orthorhombic WGe2 (space group Pnma)
functional: DFT-r2SCAN
plasma frequency ω_p: 1.63 eV
RMS Fermi velocity: 3.77 ×10⁵ m/s
bulk resistivity × electron mean free path: 73.6 ×10⁻¹⁶ Ω m²
ħω_p,min: 1.47 eV
maximum plasma frequency: 1.81 eV
ρ_0λ along the best axis: 58.8 ×10⁻¹⁶ Ω m²

Mg4PdPtSi2 (space group P-6m2)
functional: DFT-r2SCAN
plasma frequency ω_p: 4.77 eV
RMS Fermi velocity: 7.57 ×10⁵ m/s
bulk resistivity × electron mean free path: 18.5 ×10⁻¹⁶ Ω m²
ħω_p,min: 2.36 eV
maximum plasma frequency: 5.60 eV
ρ_0λ along the best axis: 14.1 ×10⁻¹⁶ Ω m²

tetragonal V5Mo4Co (space group P4/mmm)
functional: DFT-r2SCAN
plasma frequency ω_p: 5.46 eV
RMS Fermi velocity: 4.46 ×10⁵ m/s
bulk resistivity × electron mean free path: 8.63 ×10⁻¹⁶ Ω m²
ħω_p,min: 4.32 eV
maximum plasma frequency: 5.95 eV
ρ_0λ along the best axis: 7.24 ×10⁻¹⁶ Ω m²

CaCu3Ru4O12 (space group Im-3)
functional: DFT-r2SCAN
plasma frequency ω_p: 2.20 eV
RMS Fermi velocity: 2.44 ×10⁵ m/s
bulk resistivity × electron mean free path: 26.9 ×10⁻¹⁶ Ω m²
transport spin polarization: -100 %

tetragonal ZrZn12 (space group I4/mmm)
functional: DFT-r2SCAN
plasma frequency ω_p: 5.29 eV
RMS Fermi velocity: 7.69 ×10⁵ m/s
bulk resistivity × electron mean free path: 15.4 ×10⁻¹⁶ Ω m²
ħω_p,min: 4.82 eV
maximum plasma frequency: 6.11 eV
ρ_0λ along the best axis: 11.4 ×10⁻¹⁶ Ω m²

FeSn2 (space group C2/m)
functional: DFT-r2SCAN
plasma frequency ω_p: 5.17 eV
RMS Fermi velocity: 6.46 ×10⁵ m/s
bulk resistivity × electron mean free path: 13.6 ×10⁻¹⁶ Ω m²
ħω_p,min: 4.38 eV
maximum plasma frequency: 5.59 eV
ρ_0λ along the best axis: 10.4 ×10⁻¹⁶ Ω m²

cubic HfTiMoCu (space group F-43m)
functional: DFT-r2SCAN
plasma frequency ω_p: 4.55 eV
RMS Fermi velocity: 4.25 ×10⁵ m/s
bulk resistivity × electron mean free path: 10.2 ×10⁻¹⁶ Ω m²

Au5ZnSn (space group P4/mmm)
functional: DFT-r2SCAN
plasma frequency ω_p: 6.97 eV
RMS Fermi velocity: 10.4 ×10⁵ m/s
bulk resistivity × electron mean free path: 10.9 ×10⁻¹⁶ Ω m²
ħω_p,min: 6.81 eV
maximum plasma frequency: 7.04 eV
ρ_0λ along the best axis: 10.8 ×10⁻¹⁶ Ω m²